First-principles data

At the PET-OMAD-S (machine-learned potential) level, Zn₂La₂PSbO₂ [P4mm] shows a unit-cell volume of 152.0 Å³, a number of atoms in the cell of 8 and a volume per atom of 19.01 Å³.

According to DFT-HSE06, In₂Sr₃O₆ [I4/mmm] has a unit cell volume of 346.8 Å³ and a number of formula units Z of 2.

At the DFT-PBEsol level, Al₈RuFe₃ [Immm] (remark: doubtful: it relaxed to a cell whose proportions differ from the given one's by over 8%) shows a unit cell volume of 307.6 Å³ and a number of formula units Z of 2.

At the DFT-PBEsol level, Au₅Nb [P2/m] shows a cell volume V (Z = 1) of 102.9 Å³ and a volume per atom of 17.14 Å³.

According to r2SCAN+rVV10, Hf4Pt3Co [Pm] has a cell volume of 142.0 Å³ and a number of atoms in the cell of 8.

According to PBE+D3(BJ), InSbTe₃ [R3m] has a conventional cell volume (hexagonal axes) of 461.9 Å³ and a number of formula units Z of 3.

At the MS2 level, C15 Al₂Sc [Fd3̄m] shows a unit cell volume of 430.8 Å³ and a number of formula units Z of 8.

At the r2SCAN+rVV10 level, InNiTe₂ [I4̄2d] shows a volume of the conventional unit cell of 457.3 Å³ and a number of atoms in the cell of 16.

According to PBEsol+D3, Ge3As2Sb [C2/m] (remark: doubtful: it relaxed to a cell whose proportions differ from the given one's by over 8%) has a volume of the conventional unit cell (24 atoms) of 573.7 Å³.

According to r2SCAN+rVV10, AlHgTeI [P3m1] has a unit-cell volume (Z = 1) of 141.8 Å³.

According to PET-OMAD-S (machine-learned potential), Li₃Sr [Fm3̄m] has a conventional cell volume (16 atoms) of 466.3 Å³.

At the PET-MAD-S 1.6+D3(BJ) (machine-learned potential) level, CdCu₂GeS₂Te₂ [Fmm2] shows a unit cell volume of 751.8 Å³, a number of formula units Z of 4 and a volume per atom of 23.49 Å³.

According to r2SCAN+U, NpCsF₄ [Pnma] has a cell volume of 427.7 Å³ and a number of atoms in the cell of 24.

According to DFT-PBEsol, NiCoSi₂ [P2₁] has a cell volume (8 atoms) of 86.89 Å³.

According to DFT-HSE06, Ba₉TeSe₂ [C2/m] has a volume of the conventional unit cell (Z = 2) of 1335 Å³.

According to DFT-HSE06, Sn₂In₄TeS [I4̄] has a unit cell volume of 537.1 Å³ and a number of atoms in the cell of 16.

According to DFT-PBE, Ir₅Ac₂B₄ [Fmmm] has a cell volume V (44 atoms) of 667.5 Å³ and a volume per atom of 15.17 Å³.

At the DFT-r2SCAN level, rubidium hexafluorotantalate [R3̄] shows a unit cell volume (hexagonal axes, 24 atoms) of 390.0 Å³.

According to vdW-DF-cx, Ga₃Co₂Sc [Cmcm] has a unit cell volume (Z = 4) of 349.0 Å³.

According to SevenNet-l3i5 (machine-learned potential), Cs₂TeO₂F₄ [C2/m] has a cell volume V of 383.5 Å³, a number of formula units Z of 2 and a volume per atom of 21.30 Å³.

According to DFT-PBEsol, Mg₂GeSiN₄ [P2₁] has a unit cell volume of 179.1 Å³, a number of formula units Z of 2 and a volume per atom of 11.19 Å³.

At the DFT-r2SCAN level, PtPdNi₄ [P4/mmm] shows a unit cell volume of 73.32 Å³ and a number of formula units Z of 1.

According to rVV10, LuHBr₂ [P6₃/mmc] has a unit cell volume of 170.8 Å³ and a number of formula units Z of 2.

At the PET-MAD-S 1.6 (machine-learned potential) level, Cd9Li [Pmmm] shows a volume of the unit cell (10 atoms) of 208.0 Å³.